{"formula": "W2PtPd3", "sg": "Pmm2", "case": "(110) surface, 9.0 Å film", "xc": "MS0", "remark": "doubtful: it includes the strain energy of another functional's geometry", "surface energy σ [J/m²]": 2.3}
{"formula": "CaHgCdF6", "sg": "P42nm", "xc": "r²SCAN", "shortest Cd–F distance [angstrom]": 2.21, "shortest Ca–F distance [angstrom]": 2.24, "shortest Hg–F distance [angstrom]": 2.27}
{"formula": "F-43m GaP(110)/F-43m CuCl(110)", "xc": "HSE06", "remark": "not checked against measurements", "Ev(film) - Ev(substrate) [eV]": 0.05, "Ec(film) - Ec(substrate) [eV]": -0.09}
{"formula": "Sc6AlSnC2", "sg": "Fm-3m, #225", "xc": "PBEsol", "polycrystalline longitudinal sound velocity [km s⁻¹]": 7.476, "S-wave velocity of the polycrystalline material [km s⁻¹]": 4.687, "Debye temperature (elastic) [K]": 587.1}